Crystal  Case  Method  E_b of one added Ni atom [eV]  Lattice volume expansion due to a single nickel interstitial [Å^3]  Change in total magnetic moment of the cell on adding one Ni atom [μB]
Mn5Si3-type Nb5Si3  Ni interstitial defect  r2SCAN  0.01  10.2  0.00